First-principles data

Compound, Symmetry, Theory, Mean density of states in a window of roughly ±0.4 eV centred on EF [states/eV per atom], Γ-point frequency of the computational cell's topmost phonon branch [cm^-1]
HfZrV₂Ge₂, "P4mm, No. 99", HSE06, 0.338, 333.9